First-principles data

crystal  space group  method  D_calc [g/cm^3]  formation energy ΔEcp relative to the most competing phases [meV atom⁻¹]  atomisation energy per atom [eV per atom]
strontium tungsten molybdenum oxide SrWMoO₇  Aem2, #39  r²SCAN  4.57  78  6.04